compound & symmetry & method & calculated lowest direct bandgap including spin-orbit interaction [eV] \\
\hline
Sr₅B₄TeO₁₄ & P4/mnc & r2SCAN & 3.70 \\
Hf₂N₂Se & P3̄m1 & r2SCAN & 2.20 \\
BaAgSbSe3 & P21/m & r²SCAN+rVV10 & 0.91 \\
RbK₂BiCl₆ & R3 & r²SCAN+rVV10 & 3.49 \\
KPaP2 & R-3m & r²SCAN+rVV10 & 1.43 \\
Cs2Tl12O7 & P-3 & r²SCAN+rVV10 & 1.59 \\
KTl2PaI8 & P2/m & r²SCAN+rVV10 & 0.70 \\
Cs₂CeI₂Br₄ & I4/mmm & r²SCAN+rVV10 & 0.86 \\
TlIn₄Br₅ & Immm & r²SCAN+rVV10 & 1.25 \\